First-principles data

[DFT-r2SCAN] La4CuGaP2F2 (space group P63/mmc): total magnetic moment = 0.00 μB/formula unit
[DFT-HSE06] MnCoFe6Pt2Ni6 (space group Cm) (remark: another spin order may be lower): net magnetic moment = 30.21 μB per formula unit
[PBEsol+SOC] CdGdPtGe2 (space group F222) (remark: another spin order may be lower): total magnetic moment = 6.89 μB per formula unit
[r²SCAN+rVV10] ReAlSi (space group Cm): net moment = 0.00 μB/formula unit
[DFT-r2SCAN] KAuS2 (space group P4/mbm): net magnetic moment = 0.00 μB per formula unit
[HSEsol] K4HfS4 (space group P-43m): net magnetic moment = 0.00 μB per formula unit
[r²SCAN+rVV10] Pm3Yb3TlPbN2 (space group R-3m) (remark: 4f moments left out; the magnetic order is undecided): total spin moment per formula unit = 0.12 μB
[DFT-PBEsol] WReS4 (space group P-6m2): total magnetic moment = 0.00 μB/formula unit
[DFT-r2SCAN] Sr4Ti2Ge3O10 (space group C2/m): total magnetic moment = 0.00 μB/formula unit
[DFT-r2SCAN] InAl3N4 (space group Pmn21): net moment per formula unit = 0.00 μB
[r²SCAN+U] Ti5O7 (space group C2/m): net moment = 0.00 μB/formula unit
[PBE+U] Gd2NiAsP (space group P63/mmc) (remark: another spin order may be lower): net magnetic moment = 14.23 μB/formula unit
[DFT-r2SCAN] Mg5In3 (space group Fmmm): magnetic moment per formula unit = 0.00 μB
[DFT-r2SCAN] HfRuTe (space group F-43m): total spin moment = 0.00 μB/formula unit
[DFT-PBE] uranyl chloride (space group Pnma): net magnetic moment = 0.00 μB/formula unit
[DFT-r2SCAN] HfFeZn2 (space group Pnma) (remark: the magnetic order is undecided): total magnetic moment = 0.00 μB/formula unit
[DFT-PBEsol] NiFe (space group Pmmn): total magnetic moment = 3.13 μB/formula unit
[DFT-r2SCAN] Mg4SnB2 (space group P-3m1): magnetic moment = 0.00 μB/formula unit
[PBE+U] CsCr3O8 (space group P-3m1): net moment = 0.00 μB/formula unit
[DFT-PBE] elpasolite K2LiAlF6 (space group Fm-3m): magnetic moment per formula unit = 0.00 μB
[vdW-DF-C09] CrCoP (space group Pnma): net moment per formula unit = 1.35 μB
[r²SCAN+rVV10] cesium hexachlorozirconate (space group Fm-3m): magnetic moment = 0.00 μB per formula unit
[DFT-r2SCAN] La4Sc4BO11 (space group C2/m): magnetic moment per formula unit = 0.00 μB
[DFT-r2SCAN] Li2H (space group R-3m): total spin moment = 0.00 μB/formula unit